| compound | space group | case | method | remark | max. power factor/τ (T = 300 K) [×10¹⁰ W/(m K² s)] | max. power factor/τ (T = 600 K) [×10¹⁰ W/(m K² s)] | max. power factor/τ (T = 900 K) [×10¹⁰ W/(m K² s)] |
|---|---|---|---|---|---|---|---|
| Cs2TiF6 | Fm-3m | holes | HSE06 + SOC | The holes are so heavy that they may hop rather than move in bands, which the calculation assumes | 2.8 | 2.9 | 3.3 |